{"formula": "trigonal Y3NS2", "sg": "P-3m1", "xc": "DFT (r2SCAN)", "permittivity at 633 nm (ε1)": -3.9, "permittivity at 633 nm (ε2)": 1.7}
{"formula": "ScAuZnIn", "sg": "F-43m", "xc": "DFT (r2SCAN)", "permittivity at 633 nm (ε1)": -7.4, "permittivity at 633 nm (ε2)": 21}
{"formula": "tetragonal Sr2Ag3Zn4Ga", "sg": "P-4m2", "xc": "DFT (r2SCAN)", "permittivity at 633 nm (ε1)": -19, "permittivity at 633 nm (ε2)": 17}
{"formula": "tetragonal CaLa2Pd4Al3", "sg": "P-4m2", "xc": "DFT (r2SCAN)", "permittivity at 633 nm (ε1)": -5.1, "permittivity at 633 nm (ε2)": 13}
{"formula": "Mg3AgIn2", "sg": "P4/mmm", "xc": "DFT (r2SCAN)", "permittivity at 633 nm (ε1)": -30, "permittivity at 633 nm (ε2)": 17}
{"formula": "orthorhombic MgRh5", "sg": "Cmmm", "xc": "DFT (r2SCAN)", "permittivity at 633 nm (ε1)": -21, "permittivity at 633 nm (ε2)": 31}
{"formula": "Ag8InSn2", "sg": "C2/m", "xc": "DFT (r2SCAN)", "permittivity at 633 nm (ε1)": -12, "permittivity at 633 nm (ε2)": 19}
{"formula": "monoclinic Sr2Cu2In", "sg": "C2/c", "xc": "DFT (r2SCAN)", "permittivity at 633 nm (ε1)": -9.0, "permittivity at 633 nm (ε2)": 12}
{"formula": "ZrNiAl3", "sg": "Pnma", "xc": "DFT (r2SCAN)", "permittivity at 633 nm (ε1)": 4.3, "permittivity at 633 nm (ε2)": 22}
{"formula": "tetragonal Hf2TiZn5", "sg": "I4/mmm", "xc": "DFT (r2SCAN)", "permittivity at 633 nm (ε1)": -1.6, "permittivity at 633 nm (ε2)": 24}
{"formula": "tetragonal Ni4RhPt", "sg": "P4/mmm", "xc": "DFT (r2SCAN)", "permittivity at 633 nm (ε1)": -18, "permittivity at 633 nm (ε2)": 22}
{"formula": "monoclinic Sr2YHfAs4", "sg": "P2/m", "xc": "r2SCAN+rVV10", "permittivity at 633 nm (ε1)": 4.3, "permittivity at 633 nm (ε2)": 8.9}